First-principles data

PtRhMoNb (space group Pmmm) was studied in r2SCAN, where its principal component of the electric field gradient at the niobium site equals -0.87 ×10²¹ V/m², its magnitude of C_Q(Nb) equals 6.75 MHz and its highest Nb NQR frequency equals 1.12 MHz.
Within LDA, Au2Rh2Pb4CN (space group I4/mmm) (remark: doubtful: it includes the strain energy of another functional's geometry) is found to have a ΔE_f of 0.43 eV atom⁻¹.